First-principles data

r2SCAN meta-GGA gives sodium thioarsenate [Pmn21] a volume of 27 Å³/atom. r2SCAN meta-GGA gives ThOs2SiC [Cmcm] a density of 13.59 g/cm³, an energy above competing phases of -52 meV/atom, a cohesive energy of 7.48 eV/atom and a states at Fermi level of 0.34 per eV per atom. SevenNet-l3i5 (machine-learned potential) gives SmSeF [P4/nmm] an elastic constant C44 of 41.84 GPa, a Poisson's ratio (Hill average) of 0.310, a longitudinal speed of sound in a polycrystal of 4.559 km/s, a transverse speed of sound in a polycrystal of 2.393 km/s and an elastic Debye temperature of 298.0 K. r2SCAN meta-GGA predicts that Y incorporated on the Ba sublattice in barium orthogermanate [I4/mmm] (sublattice concentration 1/10) has a theoretical widest gap near the Fermi level of 2.716 eV and a theoretical gap between filled and empty levels of 0.000 eV.